We ran AM05 on SrPtP₆ (space group C2/m, no. 12) and found that its calculated smallest direct gap is 0.712 eV.

When Fm-3m ScSe(100) on Imma Zn2SnO4(001) [spinel (100)] is calculated with r2SCAN+rVV10 (remark: this method failed a lab check: work of separation), the work of separation is 2.25 J/m².

We ran DFT (r2SCAN) on Nb₂VS₄ (space group C2/m, no. 12) and found that its field gradient Vzz (Nb) is -3.26 ×10²¹ V/m², its field gradient's asymmetry (Nb) is 0.28, its quadrupole coupling size (Nb) is 25.3 MHz, its highest NQR line (Nb) is 4.18 MHz, its field gradient Vzz (V) is -1.06 ×10²¹ V/m² and its field gradient's asymmetry (V) is 0.65.

When ScHfPd₄Si₂ (space group Amm2, no. 38) is calculated with DFT (r2SCAN), the plasma frequency is 3.55 eV, the rms Fermi velocity is 4.48 ×10⁵ m/s, the resistivity times mean free path is 18.9 ×10⁻¹⁶ Ω m², the lowest plasma frequency is 2.02 eV, the highest plasma frequency is 4.82 eV and the resistivity times mean free path along best axis is 11.4 ×10⁻¹⁶ Ω m².

We ran r2SCAN with HSE06 band edges on a v_Se center in CaMgSe₂ (space group R3̄m, no. 166) (at the chemical potential limit most favorable to the defect) (remark: further charges may be stable) and found that its formation energy with Fermi level in mid gap is 1.26 eV.

When a Co_Cu center in I-Cu₂WS₄ is calculated with r2SCAN+rVV10 with HSE06 band edges (remark: further charges may be stable), the zero phonon line (electron capture at charge +1) is 1.91 eV, the relaxation energy (electron capture at charge +1) is 0.07 eV, the emission peak if radiative (electron capture at charge +1) is 1.85 eV and the emission width at 300 K (electron capture at charge +1) is 0.14 eV.

When a Mgᵢ center in MgSeO₃ (space group Pnma, no. 62) (at the chemical potential limit most favorable to the defect) is calculated with r2SCAN with HSE06 band edges (remark: further charges may be stable), the formation energy with Fermi level at valence band top (charge +2) is 0.65 eV, the formation energy with Fermi level at valence band top (charge +1) is 3.52 eV and the formation energy with Fermi level at valence band top (charge 0) is 6.20 eV.

When ordered Mg₀.₂Hg₀.₈Se₀.₈Te₀.₂ (space group I4̄m2, no. 119) is calculated with DFT (PBEsol), the lowest optical phonon at the zone centre (negative if imaginary) is 15.98 cm⁻¹.